| formula | space group | case | functional | remark | result |
|---|---|---|---|---|---|
| MgZrPtAg | F-43m | - | TM | - | N(E) within ~0.2 eV of E$_{F}$ 0.691 states/eV per atom; average v$_{F}$ 4.116 10⁵ m/s |
| K3Tl5Br8 | R-3m | - | r2SCAN+rVV10 | - | E$_{form}$ -1.32 eV atom⁻¹ |
| magnesium gallium oxide | Imma | - | G0W0 from r2SCAN | - | smallest direct energy gap from single-shot GW with r²SCAN orbitals and eigenvalues 5.49 eV; difference between the direct and fundamental band gaps (G0W0 from r2SCAN) 0.03 eV |
| orthorhombic SmPt2Ge(101) surface | No. 62 | - | RPBE | relaxed again to a volume 9% larger than its try's | DFT (RPBE) adsorption energy for O* -0.41 eV; CO adsorption energy using the revised PBE functional of Hammer, Hansen and Nørskov -1.06 eV; E$_{ads}$(O) − E$_{ads}$(CO) (RPBE) 0.64 eV |
| Ca4(CN2)N2 | Pnma | Y on Ca's site, site 4c at 0.14 0.25 0.76, in the growth that favours it most | r2SCAN with HSE06 band edges | - | formation energy with the Fermi level at midgap 0.22 eV |
| trigonal TlMnTeO6 | No. 149 | - | DFT (r2SCAN) | - | volume-normalized absorption cross section of a small nanosphere in water (400–700 nm) 8.5 μm²/μm³; volume-normalized absorption cross section of a small nanosphere in water (700–1350 nm) 3.5 μm²/μm³ |
| MnCuAu$_{2}$ | Pmmn | - | DFT (r2SCAN) | - | 3d orbital population per Mn atom (occupied states) 5.5; manganese 3d band centre (filled states only, Fermi level at zero) -3.40 eV; 3d orbital population per Cu atom (occupied states) 9.8; copper 3d band centre (filled states only, Fermi level at zero) -2.65 eV; 5d orbital population per Au atom (occupied states) 9.7; gold 5d band centre (filled states only, Fermi level at zero) -5.04 eV |
| Na4PaPu3S8 | R-3m | - | DFT (r2SCAN) | - | magnetic moment per atom 1.06 μ_B/atom |
| NiCu$_{5}$Zn | Cm | - | DFT (r2SCAN) | - | principal EFG component V$_{zz}$ at the Zn site -0.94 ×10²¹ V/m²; quadrupole asymmetry parameter for zinc 0.08; magnitude of the Zn quadrupole coupling constant 2.78 MHz; highest nuclear quadrupole resonance frequency of zinc 0.833 MHz |
| KSbClF$_{3}$ | Pbca | - | DFT (r2SCAN) | - | mean K Bader volume 20.4 Å^3; mean Sb Bader volume 19.7 Å^3; mean Cl Bader volume 31.6 Å^3; mean F Bader volume 15.5 Å^3 |
| MgMn2V2O8 | Amm2 | - | hybrid DFT (HSE06) | - | calculated direct gap E$_{g}$^dir 3.49 eV |
| RbCuFe(PO$_{4}$)$_{2}$ | P2$_{1}$/c | - | r2SCAN+U | - | calculated direct gap E$_{g}$^dir 1.73 eV |